DFT results

Calculations on Bi2CaO8Sn (#65) with DFT-r2SCAN yield a F_vib(50 K) of 62 meV atom⁻¹, a F_vib(100 K) of 60 meV atom⁻¹, a F_vib(200 K) of 49 meV atom⁻¹, a F_vib(298 K) of 31 meV atom⁻¹, a F_vib(600 K) of -61 meV atom⁻¹ and a F_vib(1000 K) of -240 meV atom⁻¹.
Calculations on BiGd3O7 (#63) with DFT-r2SCAN yield a F_vib(50 K) of 55 meV atom⁻¹, a F_vib(100 K) of 53 meV atom⁻¹, a F_vib(200 K) of 41 meV atom⁻¹, a F_vib(298 K) of 20 meV atom⁻¹, a F_vib(600 K) of -81 meV atom⁻¹ and a F_vib(1000 K) of -272 meV atom⁻¹.
With r2SCAN+rVV10, we obtain for AsLaSrTe (#160) a F_vib(50 K) of 20 meV atom⁻¹, a F_vib(100 K) of 14 meV atom⁻¹, a F_vib(200 K) of -13 meV atom⁻¹, a F_vib(298 K) of -51 meV atom⁻¹, a F_vib(600 K) of -212 meV atom⁻¹ and a F_vib(1000 K) of -487 meV atom⁻¹.
With DFT-r2SCAN, we obtain for N12NpPa6 (#148) a F_vib(50 K) of 60 meV atom⁻¹, a F_vib(100 K) of 59 meV atom⁻¹, a F_vib(200 K) of 48 meV atom⁻¹, a F_vib(298 K) of 30 meV atom⁻¹, a F_vib(600 K) of -62 meV atom⁻¹ and a F_vib(1000 K) of -241 meV atom⁻¹.
Calculations on AgAl2CuS4 (#121) with DFT-r2SCAN yield a F_vib(50 K) of 44 meV atom⁻¹, a F_vib(100 K) of 40 meV atom⁻¹, a F_vib(200 K) of 24 meV atom⁻¹, a F_vib(298 K) of -1 meV atom⁻¹, a F_vib(600 K) of -118 meV atom⁻¹ and a F_vib(1000 K) of -332 meV atom⁻¹.
With r2SCAN+rVV10, we obtain for Cl6Fr2Tc (#225) a F_vib(50 K) of 26 meV atom⁻¹, a F_vib(100 K) of 19 meV atom⁻¹, a F_vib(200 K) of -7 meV atom⁻¹, a F_vib(298 K) of -44 meV atom⁻¹, a F_vib(600 K) of -200 meV atom⁻¹ and a F_vib(1000 K) of -466 meV atom⁻¹.
With DFT-r2SCAN, we obtain for YFe4Ge2 (P42/mnm) a F_vib(50 K) of 33 meV atom⁻¹, a F_vib(100 K) of 30 meV atom⁻¹, a F_vib(200 K) of 12 meV atom⁻¹, a F_vib(298 K) of -15 meV atom⁻¹, a F_vib(600 K) of -144 meV atom⁻¹ and a F_vib(1000 K) of -373 meV atom⁻¹.
Calculations on orthorhombic lead hafnium oxide (#55) with DFT-r2SCAN yield a F_vib(50 K) of 50 meV atom⁻¹, a F_vib(100 K) of 46 meV atom⁻¹, a F_vib(200 K) of 30 meV atom⁻¹, a F_vib(298 K) of 5 meV atom⁻¹, a F_vib(600 K) of -111 meV atom⁻¹ and a F_vib(1000 K) of -322 meV atom⁻¹.
With DFT-r2SCAN, we obtain for ThCr2Si2-type BaRh2As2 (I4/mmm) a F_vib(50 K) of 27 meV atom⁻¹, a F_vib(100 K) of 22 meV atom⁻¹, a F_vib(200 K) of -1 meV atom⁻¹, a F_vib(298 K) of -34 meV atom⁻¹, a F_vib(600 K) of -180 meV atom⁻¹ and a F_vib(1000 K) of -433 meV atom⁻¹.
With DFT-r2SCAN, we obtain for B2Mg3O8Pt (#12) a F_vib(50 K) of 95 meV atom⁻¹, a F_vib(100 K) of 95 meV atom⁻¹, a F_vib(200 K) of 90 meV atom⁻¹, a F_vib(298 K) of 79 meV atom⁻¹, a F_vib(600 K) of 15 meV atom⁻¹ and a F_vib(1000 K) of -120 meV atom⁻¹.
Calculations on bismuth orthosilicate (Bi4Si3O12) (#220) with DFT-r2SCAN yield a F_vib(50 K) of 74 meV atom⁻¹, a F_vib(100 K) of 71 meV atom⁻¹, a F_vib(200 K) of 60 meV atom⁻¹, a F_vib(298 K) of 41 meV atom⁻¹, a F_vib(600 K) of -50 meV atom⁻¹ and a F_vib(1000 K) of -225 meV atom⁻¹.
Calculations on AuNi4Sc (#216) with DFT-r2SCAN yield a F_vib(50 K) of 33 meV atom⁻¹, a F_vib(100 K) of 30 meV atom⁻¹, a F_vib(200 K) of 12 meV atom⁻¹, a F_vib(298 K) of -16 meV atom⁻¹, a F_vib(600 K) of -144 meV atom⁻¹ and a F_vib(1000 K) of -374 meV atom⁻¹.
Calculations on CmCl3 (#176) with DFT-r2SCAN yield a F_vib(50 K) of 28 meV atom⁻¹, a F_vib(100 K) of 24 meV atom⁻¹, a F_vib(200 K) of 3 meV atom⁻¹, a F_vib(298 K) of -29 meV atom⁻¹, a F_vib(600 K) of -170 meV atom⁻¹ and a F_vib(1000 K) of -417 meV atom⁻¹.
Calculations on Ba2CaS4Sr (#10) with r2SCAN+rVV10 yield a F_vib(50 K) of 28 meV atom⁻¹, a F_vib(100 K) of 24 meV atom⁻¹, a F_vib(200 K) of 4 meV atom⁻¹, a F_vib(298 K) of -27 meV atom⁻¹, a F_vib(600 K) of -166 meV atom⁻¹ and a F_vib(1000 K) of -410 meV atom⁻¹.
Calculations on Br6HfV (#162) with r2SCAN+U+rVV10 yield a F_vib(50 K) of 22 meV atom⁻¹, a F_vib(100 K) of 15 meV atom⁻¹, a F_vib(200 K) of -12 meV atom⁻¹, a F_vib(298 K) of -50 meV atom⁻¹, a F_vib(600 K) of -212 meV atom⁻¹ and a F_vib(1000 K) of -486 meV atom⁻¹.
With DFT-r2SCAN, we obtain for BOYS (Sr3Y(BO3)3) (#148) a F_vib(50 K) of 86 meV atom⁻¹, a F_vib(100 K) of 84 meV atom⁻¹, a F_vib(200 K) of 73 meV atom⁻¹, a F_vib(298 K) of 56 meV atom⁻¹, a F_vib(600 K) of -30 meV atom⁻¹ and a F_vib(1000 K) of -195 meV atom⁻¹.